DFT results

| Compound | Space group | Case | Theory | Remark | r2SCAN lattice thermal conductivity κ_lat in the b direction at 300 K from the Boltzmann transport equation with one element's mass altered [W/(m·K)] | κL along c at 300 K (r2SCAN BTE, mass of one atomic species changed) [W/(m·K)] |
|---|---|---|---|---|---|---|
| Ca2VO3 | P-3m1, #164 | temperature: 300, mass of: V, mass: 200.0 | Boltzmann equation in r2SCAN, with V's mass set to 200 | without scattering by spins | 17.99 | 11.63 |